Calculated properties

Fe₂Se₃O₁₂ (R-3) by r²SCAN+U => bulk modulus 47 GPa
AgPt₄ (R-3m) by r2SCAN => states at Fermi level with spin-orbit coupling 1.06 per eV per atom
Pm-3m CuAu3(111) on P-3m1 CaMg2N2(0001) by r²SCAN+rVV10 with HSE06 band edges (remark: this method failed a lab check: a barrier's change between two metals on one substrate) => electron barrier 2.78 eV, hole barrier 0.525 eV
CrNbN (P4/nmm), uniaxial [001] strain of +2%, laterally clamped by r2SCAN => lowest optical phonon at the zone centre (negative if imaginary) 138.4 cm⁻¹
NiSiF₆ (R-3) by r²SCAN+U => effective density of valence states at 300 K 5.4e+20 per cm³, distance to the next valence band of its spin 0.08 eV, distance to the valence top of the other spin 0.38 eV
AgYTe₂(100)/MgGeN₂(100) junction by r²SCAN+rVV10 => work of separation 1.15 J/m², shortest distance across 2.10 Å, interface dipole 1.01 eV
Ti₂In₂O₇ (C2/m), at 300 kelvin by r2SCAN => median free path (heat carriers) 47 nm, median speed (heat carriers) 2.9 km/s, median lifetime (heat carriers) 13 ps
In5As2Sb3 (Imm2), -3% biaxial strain in the (001) plane by HSE06 => energy relative to the unstrained cell 13.70 meV/atom, mean in-plane stress, positive in tension -2.343 GPa
TaSi₂(10-10)/GaAs(110) junction by r²SCAN+rVV10 => shortest distance across 2.44 Å, interface dipole -0.861 eV
SrScPd (P4/nmm) by r2SCAN => absorption of a small sphere in water (400 to 700 nm) 31 μm²/μm³, absorption of a small sphere in water (700 to 1350 nm) 6.3 μm²/μm³
Pd₁₁V (Cmmm) by r2SCAN => net moment 0.0 μB/atom
SnZnCu₂Se₂Te₂ (C2), +0.75% uniaxial deformation along [001] by SG4 => density of states within about 0.2 eV of the Fermi level 0.078 states/eV per atom